{"formula": "rock-salt MgS", "sg": "Fm-3m", "case": "at 300 K", "xc": "DFT (r2SCAN)", "frequency below which heat is carried (50%) [cm-1]": 145, "frequency below which heat is carried (90%) [cm-1]": 249}
{"formula": "HfP2Se6", "sg": "R3", "case": "at a temperature of 600 K", "xc": "r2SCAN+rVV10", "frequency below which heat is carried (50%) [cm-1]": 29, "frequency below which heat is carried (90%) [cm-1]": 56}
{"formula": "LuOI", "sg": "P4/nmm", "case": "at 600 K", "xc": "r2SCAN+rVV10", "frequency below which heat is carried (50%) [cm-1]": 62, "frequency below which heat is carried (90%) [cm-1]": 446}
{"formula": "ordered Hg0.25Cd0.75S", "sg": "Pmn21", "case": "at a temperature of 300 K", "xc": "r2SCAN+rVV10", "frequency below which heat is carried (50%) [cm-1]": 30, "frequency below which heat is carried (90%) [cm-1]": 105}
{"formula": "CuSeO4·H2O", "sg": "P-1", "case": "at a temperature of 300 K", "xc": "DFT (r2SCAN)", "frequency below which heat is carried (50%) [cm-1]": 52, "frequency below which heat is carried (90%) [cm-1]": 154}
{"formula": "BaGa2Se4", "sg": "Cccm", "case": "at a temperature of 600 K", "xc": "r2SCAN+rVV10", "frequency below which heat is carried (50%) [cm-1]": 35, "frequency below which heat is carried (90%) [cm-1]": 115}
{"formula": "Ho3GaO6", "sg": "Cmc21", "case": "at a temperature of 300 K", "xc": "DFT (r2SCAN)", "frequency below which heat is carried (50%) [cm-1]": 54, "frequency below which heat is carried (90%) [cm-1]": 139}
{"formula": "BaSr4O5", "sg": "C2/m", "case": "at 300 K", "xc": "DFT (r2SCAN)", "frequency below which heat is carried (50%) [cm-1]": 50, "frequency below which heat is carried (90%) [cm-1]": 170}